Simulation summary

| compound | symmetry | functional | result |
|---|---|---|---|
| BaSr$_{3}$Te$_{2}$Se$_{2}$ | No. 160 | DFT (r2SCAN) | shear modulus 24 GPa; E 59 GPa |
| CaHfBi2 | R-3m | r²SCAN+rVV10 | shear modulus 32.9 GPa; E 82.4 GPa; Poisson ratio 0.25; density 9.02 g cm⁻³; K 56.0 GPa; universal anisotropy 1.4 |
| Ba₂GaSnP | P2₁/m | r²SCAN+rVV10 | shear modulus 18.7 GPa; E 47.1 GPa; Poisson ratio 0.26; density 4.77 g cm⁻³; K 32.1 GPa; universal anisotropy 0.55 |
| In$_{3}$VO$_{6}$ | No. 148 | DFT (r2SCAN) | shear modulus 67 GPa; E 179 GPa |